DFT results

Formula	Space group	Functional	Result
Cd2OS	Pmc2_1	HSE06	unit-cell volume 163.0 Å³; number of atoms in the cell 8
Pt4InBiTe2	P-6m2	r2SCAN	unit-cell volume 173.4 Å³; number of atoms in the cell 8
YAlN2	R-3m	PBEsol	unit-cell volume (hexagonal axes, Z = 6) 271.1 Å³
BaSrZr2O6	Amm2	PBEsol	unit-cell volume (20 atoms) 287.8 Å³